Computed values

Crystal	Space group	Theory	κ$_{L}$ along a at 300 K (BTE, r2SCAN) [W/m-K]	Lattice thermal conductivity along the b axis at 300 K (BTE, r2SCAN) [W/m-K]	c-axis lattice thermal conductivity at 300 K from the Boltzmann transport equation with r2SCAN [W/m-K]	Phonon mean free path at 50% cumulative lattice thermal conductivity at 300 K (BTE, r2SCAN) [nm]	Isotropic average of the lattice thermal conductivity tensor at 300 K without isotopic disorder (phonon Boltzmann equation, r2SCAN meta-GGA) [W/m-K]	4-phonon to total scattering rate ratio for heat-carrying modes (phonon BTE, r2SCAN, 300 K) [%]
Cd$_{3}$Se$_{2}$S	Cc, monoclinic	r2SCAN+rVV10	5.30	4.40	5.08	146.7	4.98	39.6